{"compound": "CrBiO3", "space_group": "Cmcm", "method": "PET-OMat, harmonic (on a structure that the potential relaxed and DFT didn't)", "upper-to-lower edge frequency ratio of the lowest phonon band gap (machine-learning potential, 1 if no gap)": 1, "zero-point energy from a machine-learned potential [meV atom⁻¹]": 58.5, "MLIP vibrational entropy S_vib at 298 K [J/(mol K)]": 108.5, "MLIP harmonic C_V(298 K) [J/(mol K)]": 100.5}
{"compound": "Ca2SiO4", "space_group": "Pna21", "method": "a learned potential, harmonic, on a structure that the potential relaxed and DFT didn't", "upper-to-lower edge frequency ratio of the lowest phonon band gap (machine-learning potential, 1 if no gap)": 1.08, "zero-point energy from a machine-learned potential [meV atom⁻¹]": 77.3, "MLIP vibrational entropy S_vib at 298 K [J/(mol K)]": 125.3, "measured": "Ca2SiO4 (β, P21/c): standard entropy = 30.5 cal/(mol K) (298 K)"}
{"compound": "Ba2RaCl6", "space_group": "Immm", "method": "PET-MAD, harmonic (on a structure that the potential relaxed and DFT didn't)", "upper-to-lower edge frequency ratio of the lowest phonon band gap (machine-learning potential, 1 if no gap)": 1, "zero-point energy from a machine-learned potential [meV atom⁻¹]": 21.2, "MLIP vibrational entropy S_vib at 298 K [J/(mol K)]": 385.2, "MLIP harmonic C_V(298 K) [J/(mol K)]": 217.8}
{"compound": "Cd3FeS4O16", "space_group": "Pm", "system": "element: Fe", "method": "PET-OMat, harmonic (on a structure that the potential relaxed and DFT didn't)", "upper-to-lower edge frequency ratio of the lowest phonon band gap (machine-learning potential, 1 if no gap)": 1.38, "zero-point energy from a machine-learned potential [meV atom⁻¹]": 82.5, "MLIP vibrational entropy S_vib at 298 K [J/(mol K)]": 509, "MLIP harmonic C_V(298 K) [J/(mol K)]": 410, "centroid of the Fe partial VDOS from a machine-learned force field (MLFF) [cm⁻¹]": 147}
{"compound": "Sr2Nb2O7", "space_group": "Ima2", "method": "a learned potential, harmonic, on a structure that the potential relaxed and DFT didn't", "upper-to-lower edge frequency ratio of the lowest phonon band gap (machine-learning potential, 1 if no gap)": 1.13, "zero-point energy from a machine-learned potential [meV atom⁻¹]": 62.7, "MLIP vibrational entropy S_vib at 298 K [J/(mol K)]": 239, "measured": "Sr2Nb2O7 (Cmc21): standard entropy = 232.37 J/(mol K) (298.15 K, low-temperature heat capacity)"}
{"compound": "TlAg2Ca", "space_group": "Pmma", "method": "PET-MAD, harmonic, on a structure that the potential relaxed and DFT didn't", "upper-to-lower edge frequency ratio of the lowest phonon band gap (machine-learning potential, 1 if no gap)": 1, "zero-point energy from a machine-learned potential [meV atom⁻¹]": 18.0, "MLIP vibrational entropy S_vib at 298 K [J/(mol K)]": 190.0}
{"compound": "Bi4Re2O13", "space_group": "P21", "method": "a learned potential, harmonic, on a structure that the potential relaxed and DFT didn't", "upper-to-lower edge frequency ratio of the lowest phonon band gap (machine-learning potential, 1 if no gap)": 1.07, "zero-point energy from a machine-learned potential [meV atom⁻¹]": 62.2, "MLIP vibrational entropy S_vib at 298 K [J/(mol K)]": 517}
{"compound": "SnPtSe", "space_group": "Pmn21", "system": "element: Sn", "method": "a learned potential, harmonic, on a structure that the potential relaxed and DFT didn't", "upper-to-lower edge frequency ratio of the lowest phonon band gap (machine-learning potential, 1 if no gap)": 1, "zero-point energy from a machine-learned potential [meV atom⁻¹]": 29.2, "MLIP vibrational entropy S_vib at 298 K [J/(mol K)]": 103.8, "centroid of the Sn partial VDOS from a machine-learned force field (MLFF) [cm⁻¹]": 155, "one-dimensional root-mean-square displacement of tin at 298 K (MLIP) [Å]": 0.072}
{"compound": "Ag3La3As4", "space_group": "R-3m", "method": "PET-MAD, harmonic, on a structure that the potential relaxed and DFT didn't", "upper-to-lower edge frequency ratio of the lowest phonon band gap (machine-learning potential, 1 if no gap)": 1, "zero-point energy from a machine-learned potential [meV atom⁻¹]": 20.3, "MLIP vibrational entropy S_vib at 298 K [J/(mol K)]": 439}
{"compound": "Zr3PdS6", "space_group": "P31m", "method": "a learned potential, harmonic, on a structure that the potential relaxed and DFT didn't", "upper-to-lower edge frequency ratio of the lowest phonon band gap (machine-learning potential, 1 if no gap)": 1.1, "zero-point energy from a machine-learned potential [meV atom⁻¹]": 41.0, "MLIP vibrational entropy S_vib at 298 K [J/(mol K)]": 281}
{"compound": "IrSCl", "space_group": "Pmmn", "method": "PET-MAD, harmonic (on a structure that the potential relaxed and DFT didn't)", "upper-to-lower edge frequency ratio of the lowest phonon band gap (machine-learning potential, 1 if no gap)": 1.3, "zero-point energy from a machine-learned potential [meV atom⁻¹]": 42.3, "MLIP vibrational entropy S_vib at 298 K [J/(mol K)]": 84.9, "MLIP harmonic C_V(298 K) [J/(mol K)]": 66.6}
{"compound": "C2NCl5", "space_group": "P21/m", "method": "PET-MAD, harmonic (on a structure that the potential relaxed and DFT didn't)", "upper-to-lower edge frequency ratio of the lowest phonon band gap (machine-learning potential, 1 if no gap)": 1.87, "zero-point energy from a machine-learned potential [meV atom⁻¹]": 64.9, "MLIP vibrational entropy S_vib at 298 K [J/(mol K)]": 283.2, "MLIP harmonic C_V(298 K) [J/(mol K)]": 156.8}
{"compound": "CuSr2LiP2", "space_group": "Pmmn", "method": "PET-MAD, harmonic, on a structure that the potential relaxed and DFT didn't", "upper-to-lower edge frequency ratio of the lowest phonon band gap (machine-learning potential, 1 if no gap)": 1.06, "zero-point energy from a machine-learned potential [meV atom⁻¹]": 36.2, "MLIP vibrational entropy S_vib at 298 K [J/(mol K)]": 187.2}
{"compound": "ZnMo2Ta2Ti3", "space_group": "P4/mmm", "method": "PET-MAD, harmonic, on a structure that the potential relaxed and DFT didn't", "upper-to-lower edge frequency ratio of the lowest phonon band gap (machine-learning potential, 1 if no gap)": 1, "zero-point energy from a machine-learned potential [meV atom⁻¹]": 31.3, "MLIP vibrational entropy S_vib at 298 K [J/(mol K)]": 260.8}
{"compound": "VRbTeO6", "space_group": "C2", "method": "a learned potential, harmonic, on a structure that the potential relaxed and DFT didn't", "upper-to-lower edge frequency ratio of the lowest phonon band gap (machine-learning potential, 1 if no gap)": 1.14, "zero-point energy from a machine-learned potential [meV atom⁻¹]": 71.2, "MLIP vibrational entropy S_vib at 298 K [J/(mol K)]": 189.0}